First-principles data

## Pb3GeBr6Cl2 (space group C2/m, #12)
r2SCAN+rVV10 results
theoretical min. direct gap: 2.59 eV
theoretical energy gap including spin-orbit interaction: 1.95 eV

## rhombohedral InSe(0001)/GeS(001) stack
r2SCAN+rVV10 results
ideal work of separation: 0.20 J/m^2
shortest interatomic distance across the interface: 3.31 Å
dipole potential step across the interface: 0.00 eV